{"compound": "C9H15CoNO7P2", "space_group": "No. 9", "method": "r2SCAN+rVV10", "quadrupole coupling size (Co) [MHz]": 101, "highest NQR line (Co) [MHz]": 21.4}